Computed values

1. tetragonal HoCo2Ge2 [No. 139], (103) face, top layer Co, then Ge: r2SCAN (remark: 4f moments left out) moment within spheres of topmost atoms (Co) 1.72 μB
2. cubic Laves phase YCo2, (111) face, top layer a half layer of Co, then Y: r2SCAN moment within spheres of topmost atoms (Co) 1.91 μB, moment within spheres of topmost atoms (Y) 0.28 μB
3. CrPSe3S [C2/m], (11-1) surface, ending in Se over Se, P and Cr: r2SCAN+rVV10 moment within spheres of topmost atoms (Cr) 2.78 μB
4. orthorhombic EuPdCd [No. 62], (001) face, top layer Cd, then Pd: r2SCAN moment within spheres of topmost atoms (Eu) 6.85 μB
5. hexagonal TaFe2 [No. 194], (10-10) face, top layer Ta2Fe, then 2 Fe: r2SCAN moment within spheres of topmost atoms (Fe) 3.02 μB
6. monoclinic NaMnGe2O6 [No. 15], (11-1) face, top layer NaO, then Ge: r2SCAN+U moment within spheres of topmost atoms (Mn) 3.28 μB
7. tetragonal UFe2Si2 [No. 139], (101) face, top layer a half layer of U, then Fe: r2SCAN moment within spheres of topmost atoms (U) 2.48 μB
8. tetragonal copper iron sulfide [No. 122], (110) face, top layer CuFeS2, then CuFeS2: r2SCAN moment within spheres of topmost atoms (Fe) 3.34 μB